DFT results

[r2SCAN meta-GGA] Ti2NbZn3 (P4/mmm): E_above_hull = 21 meV/atom, atomization energy per atom = 3.59 eV per atom, D(EF) = 0.48 per eV per atom, Sommerfeld constant without mass enhancement = 6.72 mJ/(mol K²), volumetric mass density = 6.86 g/cm³
[r2SCAN meta-GGA] MoMn8Ru3 (P3m1): E_above_hull = 217 meV/atom, atomization energy per atom = 4.11 eV per atom, D(EF) = 0.81 per eV per atom, Sommerfeld constant without mass enhancement = 22.9 mJ/(mol K²), volumetric mass density = 9.00 g/cm³
[PBEsol+DMFT] ordered Ta0.5Nb0.5As (Imm2): Sommerfeld coefficient γ = 0.256 mJ/(mol K²)
[r2SCAN meta-GGA] Ta4CoCu (P4/mcc): E_above_hull = 17 meV/atom, atomization energy per atom = 6.82 eV per atom, D(EF) = 1.00 per eV per atom, Sommerfeld constant without mass enhancement = 14.10 mJ/(mol K²), volumetric mass density = 14.96 g/cm³, formation enthalpy with spin-orbit coupling = -0.088 eV per atom
[PBEsol+DMFT] Co2PdPt5 (I4/mmm): Sommerfeld coefficient γ = 190.56 mJ/(mol K²)
[r2SCAN+rVV10] Cs2TlCeSe4 (P2/m): E_above_hull = 86 meV/atom, atomization energy per atom = 3.73 eV per atom, D(EF) = 0.83 per eV per atom, Sommerfeld constant without mass enhancement = 15.76 mJ/(mol K²), volumetric mass density = 5.73 g/cm³, formation enthalpy with spin-orbit coupling = -1.345 eV per atom
[r2SCAN meta-GGA] CaRh2Ge2 (P4/nmm): E_above_hull = 75 meV/atom, atomization energy per atom = 4.94 eV per atom, D(EF) = 0.43 per eV per atom, Sommerfeld constant without mass enhancement = 5.10 mJ/(mol K²), volumetric mass density = 7.29 g/cm³
[r2SCAN meta-GGA] ScZr3N (Pm-3m): frequency of the lowest Γ-point optical mode (negative values denote imaginary frequencies) = 133.0 1/cm, orientation-averaged linear thermal expansion coefficient αL(300 K) = 6.236 ×10⁻⁶ K⁻¹, Grüneisen parameter at room temperature = 1.200, CP(T = 300 K) = 115.40 J/(mol K), entropy (298.15 K) = 147.70 J/(mol K)